Simulation summary

## cubic CoSi₂ (111) with a rock-salt NdSb (100) overlayer
r²SCAN+rVV10 results
interface separation energy: 1.57 J m⁻²
shortest interfacial contact distance: 2.73 angstrom
contact potential difference (CPD): -1.24 eV

## Fm-3m Rb2S(111) on P63/mmc MoTe2(0001)
r²SCAN+rVV10 results
interface separation energy: 0.218 J m⁻²
shortest interfacial contact distance: 3.59 angstrom
interface dipole (ID): -1.27 eV